First-principles data

copper manganese oxide (CuMnO$_2$) (C2/m) by optB88-vdW => E$_f$ -1.43 eV atom⁻¹
TiMo (Pmmn) by WC (remark: doubtful: it includes the strain energy of another functional's geometry) => E$_f$ -0.10 eV atom⁻¹
beryllium zinc telluride (BeZn$_3$Te$_4$) (P-4m2), +1.2% biaxial strain in the (100) plane by r2SCAN+D3(BJ)-ATM => ⟨ε$_∞$⟩ 7.599, zero-frequency electronic refractive index (directional average) 2.757
KTl2RhBr6 (P21/c) by r2SCAN+rVV10 => V$_{zz}$ at the Rh nucleus 0.80 ×10²¹ V/m², EFG asymmetry parameter η at the Rh site 0.81
barium manganese molybdenum oxide (BaMnMoO$_6$) (P312) by r2SCAN+U => rigidity modulus 41.2 GPa, modulus of elasticity in tension 109 GPa, Poisson's ratio 0.32, mass per unit volume 4.93 g cm⁻³, modulus of hydrostatic compression 93.7 GPa, universal anisotropic index 1.5
Ba$_3$TaAs$_3$O (Pnma), Si$_\text{As}$ center by r2SCAN+rVV10, against HSE06's band edges => acceptor CTL w.r.t. VBM 0.75 eV, depth of the deepest CTL from the closest band edge 0.75 eV
Cd$_6$S$_5$Se (P31m) by PET-OMat-S (machine-learned potential) => minimum optical phonon frequency ω$_{min}$ at the Γ point (imaginary modes negative) 41.84 cm^-1, isotropic average of the lattice thermal conductivity tensor at 300 K 9.871 W m-1 K-1, in-plane (⊥ c) lattice thermal conductivity at 300 K 9.339 W m-1 K-1, c-axis component of the lattice thermal conductivity tensor at 300 K 10.94 W m-1 K-1, directionally averaged lattice thermal conductivity at 300 K without isotope scattering 10.15 W m-1 K-1
K$_3$WO$_3$F$_3$ (R3) by r2SCAN shifted to the HSE06 gap => RI at 589 nm (polarization ⊥ c) 1.67, RI at 589 nm (along c) 1.55
Ba4Sn3O10 (I4/mmm), Sn vacancy, site 2a at 0 0 0 by r2SCAN with HSE06 band edges => donor level (+/0) above E$_v$ 1.26 eV, donor ionization energy (+/0) 1.86 eV, transition level (0/3-) above E$_v$ 1.55 eV, transition level (0/3-) below E$_c$ 1.58 eV, transition level (3-/4-) above E$_v$ 1.75 eV, transition level (3-/4-) below E$_c$ 1.37 eV
Ta-Co-Al compound TaCo$_4$Al$_5$ (P4/mmm) by DFT-r2SCAN => N(E$_F$) 0.31 per eV per atom
ZnV2O4 (P1) by r2SCAN+U => elastic constant C$_{24}$ -13.1 GPa, elastic constant C$_{25}$ 0.4 GPa, elastic constant C$_{26}$ 4.2 GPa, elastic constant C$_{34}$ -2.0 GPa, elastic constant C$_{35}$ -1.5 GPa, elastic constant C$_{36}$ -3.9 GPa
cerium yttrium aluminum oxide (CeYAl$_2$O$_6$) (Imm2) by r2SCAN+U => electron m* (∥ b) 10 m_e, c-axis electron effective mass 13 m_e, effective electron mass in the a direction 14 m_e